First-principles data

Task: estimate the vdW-DF3-opt2 result for P2Se2S (space group #8).
Answer: density 3.37 g/cm³ and energy above competing phases 46 meV/atom

Task: estimate the r2SCAN+U result for MnCsF6 (space group #205).
Answer: density 3.61 g/cm³ and energy above competing phases 55 meV/atom

Task: estimate the DFT-r2SCAN result for Mg4VO5 (space group I4/mmm).
Answer: density 4.01 g/cm³, energy above competing phases 15 meV/atom and cohesive energy 5.38 eV/atom

Q: What does DFT-r2SCAN give for Al2LuB6 (space group #191)?
A: The density is 5.87 g/cm³, the energy above competing phases is 97 meV/atom, the cohesive energy is 5.69 eV/atom and the states at Fermi level is 0.15 per eV per atom.

Q: What does DFT-r2SCAN give for Ba2LiNaAs2 (space group #72)?
A: The density is 4.43 g/cm³, the energy above competing phases is 30 meV/atom and the cohesive energy is 3.18 eV/atom.

Q: What does DFT-r2SCAN give for HgRhCsAs (space group #129)?
A: The density is 7.25 g/cm³, the energy above competing phases is 44 meV/atom, the cohesive energy is 2.88 eV/atom and the states at Fermi level is 0.45 per eV per atom.

Task: estimate the DFT-r2SCAN result for Bi4FeNa4As (space group #139).
Answer: density 6.62 g/cm³, energy above competing phases 47 meV/atom, cohesive energy 2.41 eV/atom and states at Fermi level 0.35 per eV per atom

Q: What does r2SCAN+rVV10 give for CuRb2SbCl6 (space group #225)?
A: The density is 3.55 g/cm³, the energy above competing phases is 19 meV/atom and the cohesive energy is 3.16 eV/atom.

Task: estimate the DFT-r2SCAN result for SnRuSc (space group #189).
Answer: density 7.81 g/cm³, energy above competing phases 66 meV/atom, cohesive energy 5.04 eV/atom and states at Fermi level 0.29 per eV per atom

Q: What does r2SCAN+rVV10 give for Cu3Ba2O4Br2 (space group #139)?
A: The density is 5.15 g/cm³ and the cohesive energy is 4.52 eV/atom.

Q: What does DFT-r2SCAN give for TcScLaBaO6 (space group #146)?
A: The density is 6.41 g/cm³, the energy above competing phases is 23 meV/atom and the cohesive energy is 6.43 eV/atom.

Task: estimate the DFT-r2SCAN result for LuLaSe3 (space group #63).
Answer: density 6.83 g/cm³, energy above competing phases -6 meV/atom and cohesive energy 5.41 eV/atom

Task: estimate the DFT-r2SCAN result for GaYRa2Te5 (space group #2).
Answer: density 6.06 g/cm³ and cohesive energy 3.87 eV/atom

Q: What does r2SCAN+D4 give for Pt2AuS2Cl2 (space group C2/m)?
A: The density is 7.56 g/cm³.

Task: estimate the DFT-r2SCAN result for cesium hexafluorozirconate (space group #164).
Answer: density 4.43 g/cm³, energy above competing phases -36 meV/atom and cohesive energy 5.06 eV/atom

Task: estimate the DFT-PBEsol result for BaAl2Si2O8 (space group P-3c1).
Answer: density 3.29 g/cm³
When BaAl2Si2O8 (monoclinic celsian, C2/c) is measured, the density is 3.39 g/cm³ (298 K).

Q: What does DFT-r2SCAN give for Y3Ag2Al7 (space group R-3m)?
A: The density is 4.80 g/cm³, the energy above competing phases is -30 meV/atom, the cohesive energy is 4.10 eV/atom and the states at Fermi level is 0.35 per eV per atom.

Task: estimate the DFT-r2SCAN result for SnZn3Ir2 (space group #63).
Answer: density 10.91 g/cm³, cohesive energy 3.84 eV/atom and states at Fermi level 0.34 per eV per atom

Task: estimate the DFT-r2SCAN result for BiMgSr (space group #139) (NM calculation).
Answer: density 5.67 g/cm³, cohesive energy 2.67 eV/atom and states at Fermi level 0.20 per eV per atom

Task: estimate the r2SCAN+U result for chromia (space group #167).
Answer: density 5.20 g/cm³
In experiments on it, the density is 5.21 g/cm³ (eskolaite, 298 K).

Task: estimate the r2SCAN+rVV10 result for CoK2As2 (space group #63).
Answer: density 3.47 g/cm³, energy above competing phases 170 meV/atom, cohesive energy 2.90 eV/atom and states at Fermi level 0.28 per eV per atom

Task: estimate the DFT-r2SCAN result for AuZn2Ge (space group #216).
Answer: density 9.927 g/cm³, mean distance to the nearest neighbour 2.791 Å, lattice constant a 6.446 Å and mean distance from the Zn site to its 8 nearest neighbours 2.791 Å

Task: estimate the DFT-r2SCAN result for Bi2Cu4S5 (space group R-3m).
Answer: density 6.29 g/cm³, energy above competing phases 59 meV/atom and cohesive energy 3.44 eV/atom

Q: What does r2SCAN+rVV10 give for K4WO4Te (space group Pm)?
A: The density is 3.59 g/cm³ and the cohesive energy is 4.60 eV/atom.